First-principles data

compound  symmetry  case  theory  energy relative to the unstrained cell [meV/atom]  mean in-plane stress, positive in tension [GPa]
ScIn$_2$AlN$_4$  R3m  +2% (0001) biaxial strain, out-of-plane dimension fixed  GGA-PBEsol  12.99  9.321